Computed values

- calcium fluoride [P42/mnm]: r²SCAN Pugh's ratio B/G 3.09, longitudinal wave velocity 6.11 km/s, vt 2.90 km/s, average sound speed v_avg 3.27 km/s, ΘD 387 K, amorphous limit of the lattice thermal conductivity 1.1 W/mK [expt.: CaF2 (Fm-3m): Debye temperature 474 K (representative value); CaF2 (fluorite, Fm-3m): longitudinal speed of sound 6.68 km/s (isotropic polycrystalline average), transverse speed of sound 3.62 km/s (isotropic polycrystalline average)]
- SrNi6Al12 [R-3m]: r²SCAN Re εr at 633 nm wavelength -1.3, imaginary dielectric function ε2(633 nm) 28
- NiRu5Nb4 [C2/m]: PET-OMat-S (machine-learned potential) mean atomic volume 15 Å^3/atom
- InLa7 [Fm-3m], +4.5% [110] uniaxial strain, lateral dimensions fixed: HSE (remark: without LO-TO splitting) highest Γ-point phonon frequency 90 cm⁻¹
- Pt3Y4 [R-3]: r²SCAN width of the hyperbolic frequency range 0.00 eV, average interband contribution to Im(ε) in the 800–2500 nm range 44
- TlNaS [Pnma]: GGA-PBEsol ΔEf -0.7 eV atom⁻¹
- Al5Co6Mn [Cmmm]: r²SCAN (remark: metallic, and in good metals electrons carry most of the heat) Pugh's ratio B/G 1.56, longitudinal wave velocity 7.08 km/s, vt 4.16 km/s, average sound speed v_avg 4.61 km/s, ΘD 610 K, amorphous limit of the lattice thermal conductivity 1.7 W/mK
- MgHfRhZn [F-43m]: r²SCAN 450 nm reflectance 50 %, 550 nm reflectance 37 %, 633 nm reflectance 35 %, 650 nm reflectance 39 %
- C6H16Br4Cu2N2 [P21/c]: r²SCAN+rVV10 shifted to the HSE06 gap long-wavelength refractive index 1.79, electronic contribution to the dielectric constant 3.19, real part of the complex refractive index at 589 nm 1.82, Δn (long-wavelength limit) 0.044, 589 nm birefringence 0.054, Abbe coefficient 31
- NbIrGe [Pnma]: HSE calculated VBM–CBM gap 0.0 eV
- WYO4Br [P-1]: HSE calculated minimum direct energy gap 4.00 eV, calculated SOC-corrected band gap 3.71 eV, calculated lowest direct bandgap including spin-orbit interaction 3.95 eV
- Ge7Si9 [Pm], holes: HSE06 + spin-orbit coupling Seebeck coefficient α for a doping density of 1e+18/cm³ at 300 K 422 μV/K, Seebeck coefficient α for a doping density of 1e+19/cm³ at 300 K 240 μV/K, Seebeck coefficient α for a doping density of 1e+20/cm³ at 300 K 98 μV/K, Seebeck coefficient α for a doping density of 1e+21/cm³ at 300 K 29 μV/K
- defect chalcopyrite CdIn2Te4 [I-4]: a thermal average over PBEsol's bands (fitted to HSE06's, with spin-orbit coupling) HSE06 hole conductivity mass m*_cond 0.570 m_0
- CrSb2S6 [C2/m], 600 K: r²SCAN+rVV10 cubic anharmonic force as a percentage of the harmonic force at classical thermal displacements 24, percent 4-phonon contribution to τ⁻¹ of heat-carrying phonons 10, 100 × κC/(κP + κC) 5
- Al2ZnY3 [P-3m1]: r²SCAN Im ε_inter at ħω = 0.5 eV 11, Im ε_inter at ħω = 0.75 eV 4.6, Im ε_inter at ħω = 1 eV 8.6, Im ε_inter at ħω = 1.25 eV 27, Im ε_inter at ħω = 1.5 eV 34, Im ε_inter at ħω = 2 eV 27
- MnCuYTe3 [Cmcm]: r²SCAN+rVV10 number of 4d electrons per yttrium atom in filled states 2.0, number of 3d electrons per copper atom in filled states 9.8, Cu 3d-band center vs. VBM (occupied states) -2.95 eV, number of 3d electrons per manganese atom in filled states 5.4, Mn 3d-band center vs. VBM (occupied states) -3.74 eV, number of 5s electrons per tellurium atom in filled states 1.8
- Al5NiPd4 [P4/mmm], iron incorporated on the aluminum sublattice (Fe_Al) (site 1 of 3), on 1 of 20 sublattice sites: r²SCAN lattice parameter along the a axis 2.998 angstrom, lattice parameter c 15.26 angstrom, ⟨dNN⟩ (dopant site, 8-fold coordination) 2.655 angstrom, change in average atomic volume -0.056 %
- Ca6SiBi2 [P-62m]: r²SCAN+rVV10 total spin magnetization with SOC 2.02 μB per formula unit
- AuHf2 [P63/mmc], (0001) surface plane: r²SCAN surface energy γ 1.4 J/m²
- ThTeF2 [Pmmn], under uniaxial strain of -0.8% in the [001] direction: GGA-PBEsol E_strain 0.280 meV per atom, axial stress under uniaxial loading (tensile positive) -0.595 GPa
- Zn5Ta3Ba [P-3m1]: r²SCAN ΔEf -0.1 eV atom⁻¹
- AuRhBaP [P4/nmm]: r²SCAN elastic modulus c11 143 GPa, elastic modulus c12 66.4 GPa, elastic modulus c13 44.1 GPa, elastic modulus c33 113 GPa, elastic modulus c44 18.6 GPa, elastic modulus c66 76.9 GPa
- AcRbS2 [R-3m]: r²SCAN+rVV10 calculated lowest direct bandgap including spin-orbit interaction 3.13 eV
- SnMg7 [P-6m2]: r²SCAN calculated VBM–CBM gap 0.0 eV